First-principles data

Crystal; Functional; Remark; EWF [eV]
amorphous Al2O3 with a Re3Ag metal gate; DFT-r2SCAN; "a learned potential made the glass; this method failed a lab check: effective work function on HfO₂"; 4.098
amorphous HfO2 with a crystalline HfWC2 metal gate, with 7 O/nm² at the interface; DFT-r2SCAN; "a learned potential made the glass; this method failed its lab check"; 3.954
amorphous ZrO2 with a crystalline Al3Ta metal gate, with 7 O/nm² at the interface; DFT-r2SCAN; "a learned potential made the glass; this method failed its lab check"; 3.565
amorphous ZrO2 with a crystalline Ta3HfN4 metal gate, with 2 O/nm² at the interface; DFT-r2SCAN; "a learned potential made the glass; this method failed its lab check"; 4.609